| Compound | Space group | Method | Volume of the conventional unit cell [Å³] | Number of formula units Z |
|---|---|---|---|---|
| HfPtS4 | P2/m | MACE-MPA-0+D3(BJ) (machine-learned potential) | 119.6 | 1 |